First-principles data

Mo4V2C3 [P31m] by SCAN -> volume of the unit cell (Z = 1) 106.8 Å³
Sr3Na12Rb2Te10 [R-3m] by vdW-DF-cx -> conventional cell volume (hexagonal axes, Z = 3) 2817 Å³
Co9TaHf2 [R-3m] by PET-OMAD-S (machine-learned potential) -> unit cell volume (hexagonal axes) 437.2 Å³, number of formula units Z 3
In3Ag2Mg4 [P-1] by r2SCAN -> unit cell volume 187.7 Å³, number of atoms in the cell 9
CdZnLa2Cs2Te6 [Amm2] by PBEsol -> conventional cell volume 914.5 Å³, number of formula units Z 2
Pd2GeSi [P21] by PET-OMAD-S (machine-learned potential) -> unit cell volume (8 atoms) 118.0 Å³
Al3GaLiP3Se2 [Cmc21] by r2SCANh -> unit cell volume 856.4 Å³, number of atoms in the cell 40
BiAuRbCs [Ama2] by r2SCAN -> volume of the conventional unit cell 678.2 Å³, number of formula units Z 4
RuV3 [Immm] by PBEsol -> cell volume V 103.3 Å³, number of formula units Z 2, volume per atom 12.91 Å³
TiV3C3 [R3m] by PBEsol -> volume of the unit cell (hexagonal axes, 21 atoms) 209.9 Å³
ScSiB3O8 [P212121] by r2SCAN -> volume of the conventional unit cell (52 atoms) 462.3 Å³, volume per atom 8.890 Å³
SnSeTe [P63mc] by PBE+D3(BJ) -> conventional cell volume (6 atoms) 163.2 Å³
Zn2Ni [P-62m] by r2SCAN -> unit cell volume (Z = 3) 111.3 Å³, volume per atom 12.37 Å³
Cd5MgSe3Te3 [P3m1] by PBEsol -> unit cell volume (Z = 1) 370.5 Å³, volume per atom 30.88 Å³
Ac5NaS8 [I-4] by r2SCAN+rVV10 -> cell volume V 727.2 Å³, number of formula units Z 2
HfNbAsP [P-6m2] by MACE-MPA-0 (machine-learned potential) -> conventional cell volume 143.2 Å³, number of atoms in the cell 8